## In₄YLaCa₂Si₄ (C2/m, No. 12)
MACE-MPA-0 (machine-learned potential) results
unit cell volume (Z = 2): 601.1 Å³
volume per atom: 25.05 Å³

## Mo₂O₂BrCl₅ (Pc, No. 7)
r²SCAN+U+rVV10 results
unit cell volume (20 atoms): 457.0 Å³

## Y₂Si (Pmma, No. 51)
r²SCAN results
unit cell volume: 1242 Å³
number of formula units Z: 16

## Ac6WO12 (R-3)
r²SCAN+rVV10 results
unit cell volume (hexagonal axes): 995.8 Å³
number of formula units Z: 3